DFT results

Within HISS, Na2Ga2OSe3 in C2 is found to have a cell volume of 355.4 Å³ and a number of atoms in the cell of 16.
Within r2SCAN, WRuCoSi3 in Pmm2 is found to have a volume of the unit cell of 87.59 Å³ and a number of atoms in the cell of 6.
Within HSE06, AlTlP2 in I-42d is found to have a cell volume (16 atoms) of 375.6 Å³.
InGa2As3 in P63mc was studied in GFN1-xTB (tight binding), where its unit-cell volume (Z = 2) equals 294.1 Å³.